Calculated properties

r²SCAN+rVV10 run on CrCuCsTeSe2 (P21/m, monoclinic) finished: first-neighbor distance r(Cu–Se) = 2.38 Å, first-neighbor distance r(Cr–Se) = 2.51 Å, first-neighbor distance r(Cu–Te) = 2.59 Å, first-neighbor distance r(Cs–Se) = 3.51 Å
r²SCAN+rVV10 with HSE06 band edges run on Ga7Se10 (R32, rhombohedral), v_Se defect, Wyckoff position 9d at (0.59, 0, 0) (remark: further charges may be stable) finished: zero-phonon transition energy for hole capture by the q = -1 defect = 1.45 eV, lattice reorganization energy λ (h⁺ capture, initial q = -1) = 0.30 eV, mean energy of the phonons coupled to hole capture by a centre of charge -1 = 21 meV, HR factor S, lower limit (h⁺ capture, charge state -1) = 14.0, crossing-point barrier for nonradiative multiphonon hole capture by the center in charge state -1 = 1.11 eV, luminescence peak if a centre of charge -1 captures a hole radiatively = 1.15 eV